Simulation summary

brannerite-type MgV2O6 (C2/m) | r2SCAN | unit cell volume (Z = 2): 202.3 Å³
Y₃AgIr₂ (P3̄m1) | LDA | conventional cell volume (Z = 1): 118.3 Å³ | volume per atom: 19.71 Å³